DFT results

Pt₂STe (010) surface (P2₁/m), t_film = 7.5 Å | DFT-PBEsol | work function Φ: 4.79 eV
CuCoMn₂As₂ (I4̄2d) | DFT (r2SCAN) | net magnetization: 1.33 μB per atom
Pa₂CN (P4/mmm) | DFT-PBEsol | intrinsic resistivity at 300 K: 10.6 μΩ-cm
Nd2CrO4 (I4/mmm) | r2SCAN linear response, mean field | T_N^MFA (linear response): 448 K